formula; space group; functional; reflectance (450 nm) [%]; reflectance (550 nm) [%]; reflectance (633 nm) [%]; reflectance (650 nm) [%]
Cu3Sn intermetallic; #166; r²SCAN; 69; 73; 74; 73
Zr3NiAu2Al3 intermetallic; #189; r²SCAN; 49; 51; 55; 55
RuRh2Al8 intermetallic; #71; r²SCAN; 46; 42; 39; 39
Sr3Zn2Al3; Cmcm; r²SCAN; 52; 51; 52; 52
HfPd3Zn2 intermetallic; #164; r²SCAN; 37; 42; 58; 60
Sr2Ir4GeSb3; #115; r²SCAN; 41; 45; 52; 53
tetragonal Ta; #113; r²SCAN; 56; 60; 61; 61
Sr2Pd4PtGe3; P-4m2; r²SCAN; 48; 60; 59; 60
RhPdCu3 intermetallic; #8; r²SCAN; 62; 67; 69; 70
TiTaTe4 (titanium tantalum telluride); #10; r2SCAN+rVV10; 31; 29; 31; 34
Hf2NbZn2 intermetallic; #12; r²SCAN; 50; 53; 57; 57
Cs3Ag2Br7 (cesium silver bromide); #139; r2SCAN+rVV10; 2; 5; 11; 13
Pd2Pt5Zn2 intermetallic; #12; r²SCAN; 63; 68; 71; 71
Mg4Pd5Zn intermetallic; #123; r²SCAN; 51; 61; 68; 69
NbVSi2As2; #99; r²SCAN; 54; 51; 49; 49
TaNiB (tantalum nickel boride); #11; r²SCAN; 51; 53; 54; 54